r²SCAN predicts that Mg3Pd4Pb2 in P-3m1 has a D_calc of 9.338 g/cc, a mean nearest-neighbour distance of 2.784 angstrom, a cell length a of 4.607 angstrom, a unit-cell edge length c of 8.834 angstrom and a ⟨dNN⟩ (Pb site, 14-fold coordination) of 3.049 angstrom.

r2SCAN with HSE06 band edges gives O_i in CaO4Sr3 in Cmmm, orthorhombic an emission FWHM at 300 K for hole capture in charge state -2 of 0.64 eV.

r2SCAN with HSE06 band edges gives O_S in Dy2OS2 in Pnma, orthorhombic (crystallographic site 4c, frac. coords. [0.4, 0.25, 0.01]) a number of unpaired electrons per defect of charge +1 of 1 and a number of unpaired electrons per defect of charge 0 of 0.00.

r2SCAN + spin-orbit coupling predicts that CoNi2PdN in P4/mmm has a spin magnetization μ₀M of 0.70 T.

r2SCAN+U predicts that Cl6CsMnPu in P312, trigonal has an energy above the ground-state hull of 31 meV/atom and a D_calc of 3.34 g/cc.

r2SCAN+U predicts that NaO8S2V in C2/m, monoclinic has an electron DOS effective mass of 11 m_0, a NC (300 K) of 9.6e+20 cm⁻³, a CB1–CB2 separation within the CBM spin channel of 1.26 eV, an effective mass (holes) of 8.7 m_0, a hole density-of-states effective mass of 10 m_0 and a Nv at 300 K of 8.5e+20 cm⁻³.

HSE06 gives CuP2S6 in C2/c, monoclinic a computed bandgap energy of 0.33 eV.

r²SCAN gives the Al_Hf–F_O complex in hafnium dioxide in Pca21, orthorhombic (remark: the host may rearrange around Al_Hf–F_O(+2); the host may rearrange around Al_Hf(+1)) a binding energy for Al_Hf⁺ + F_O⁺ → (Al_Hf-F_O)²⁺ (energy released on pairing) of 0.14 eV.

r2SCAN with HSE06 band edges predicts that Hf_Ge in germanium (growth conditions giving the lowest defect formation energy) (remark: further charges may be stable) has a defect formation energy at mid-gap of 3.49 eV.

HSE06 gives CrLi2Mn3O8 in C2/m, monoclinic a computed minimum direct band gap of 2.48 eV.

r²SCAN gives a (100) film of FePt2Ni8 (about 12 Å thick (on the ordered crystal's own axes), with Pd for the outermost Pt) a work function Φ of 4.43 eV.

r²SCAN predicts that Dy2S4Sr in Pnma, orthorhombic (evaluated at temperature T = 300 K) has a 50% thermal conductivity accumulation frequency of 42 cm-1 and a 90% thermal conductivity accumulation frequency of 104 cm-1.

r²SCAN gives Rh2Sr5 in C2/c, monoclinic an electric field gradient Vzz at Rh of 1.69 ×10²¹ V/m² and an electric field gradient asymmetry η at the rhodium nucleus of 0.98.

r2SCAN+rVV10 gives the (101) surface of SrZnO2 in Pnma an E_vac − E_VBM of 4.28 eV.

r2SCAN+rVV10 predicts that C7H4N4S in P21/c, monoclinic has an electric field gradient Vzz at S of 16.6 ×10²¹ V/m², an electric field gradient asymmetry η at the sulfur nucleus of 0.48, a magnitude of CQ(S) of 27.8 MHz and a highest ν_NQR(S) of 14.4 MHz.

r²SCAN predicts that the (011) surface of BaAg2SnS4 in I222 (ending in half a plane of Ba over S) has an azimuthally averaged tensile surface stress of 0.0 N/m.